Simulation summary

MACE-MPA-0 (machine-learned potential) predicts that Sc2S2Te (space group No. 71) has a cell volume V (Z = 2) of 254.0 Å³.

PBE gives SnPb2Se2Te (space group No. 107) a unit cell volume of 379.5 Å³, a number of formula units Z of 2 and a volume per atom of 31.62 Å³.

PET-OMat-S (machine-learned potential) predicts that MoMnN2 (space group No. 194) has a volume of the conventional unit cell (Z = 2) of 74.76 Å³.

PET-OMat-S (machine-learned potential) predicts that Ni2Co (space group No. 12) has a conventional cell volume (Z = 4) of 129.3 Å³.

r2SCAN gives Cs2Na3GdO4 (space group Ibam) a cell volume V of 824.8 Å³ and a number of formula units Z of 4.

HSEsol predicts that yuanjiangite (SnAu) has a unit cell volume of 89.52 Å³, a number of formula units Z of 2 and a volume per atom of 22.38 Å³.

HSEsol predicts that MoRu (space group P-3m1) has a cell volume V of 113.5 Å³ and a number of formula units Z of 4.

PET-OMat-S (machine-learned potential) predicts that V2PbBaSe6 (space group No. 187) has a cell volume V (Z = 1) of 247.7 Å³.

optB86b-vdW predicts that AlB2-type TiB2 (space group P6/mmm) has a unit cell volume of 25.50 Å³ and a number of formula units Z of 1.

r2SCAN gives Dy4N2Se3 (space group No. 12) a unit cell volume (18 atoms) of 410.4 Å³ and a volume per atom of 22.80 Å³.

PBE gives Rb2BrCl (space group R-3m) a unit-cell volume (hexagonal axes) of 483.6 Å³ and a number of formula units Z of 3.

r2SCAN+rVV10 gives Sc2Zr3Te6 (space group P-31m) a volume of the unit cell of 293.7 Å³, a number of atoms in the cell of 11 and a volume per atom of 26.70 Å³.

r2SCAN+U gives MnIn(BO3)2 (space group P-1) a unit cell volume (10 atoms) of 97.90 Å³ and a volume per atom of 9.790 Å³.

HSEsol predicts that MgAg2GeSe4 (space group No. 82) has a cell volume V of 401.8 Å³ and a number of atoms in the cell of 16.

r2SCAN+U predicts that U2KRb2O7 (space group No. 63) has a cell volume (Z = 4) of 849.1 Å³.

LDA gives MgSnSb2 (space group R3m) a unit cell volume (hexagonal axes) of 401.8 Å³, a number of formula units Z of 3 and a volume per atom of 33.49 Å³.

SOGGA predicts that Hf3Ta4N7 (space group C2/m) has a cell volume V of 302.2 Å³ and a number of formula units Z of 2.

HSE06 predicts that Cd2Cu2Ba2O5 (space group No. 12) has a volume of the conventional unit cell (Z = 2) of 340.0 Å³ and a volume per atom of 15.45 Å³.

EAM (force field) gives Co12W2TaTi (space group No. 38) a unit cell volume of 396.8 Å³, a number of atoms in the cell of 32 and a volume per atom of 12.40 Å³.

PBEsol gives TlCsF2 (space group No. 12) a volume of the unit cell (Z = 4) of 387.0 Å³.

PBEsol predicts that CaHg (space group Cmcm) has a volume of the conventional unit cell of 218.2 Å³ and a number of atoms in the cell of 8.

HSE06 gives PtRh2Zr2Y (space group No. 139) a cell volume (24 atoms) of 455.3 Å³.

EAM (force field) predicts that Co2PtNi3 (space group P3m1) has a cell volume V (Z = 1) of 69.81 Å³.

optPBE-vdW gives Hf2Sb (space group No. 69) a conventional cell volume (Z = 8) of 537.1 Å³.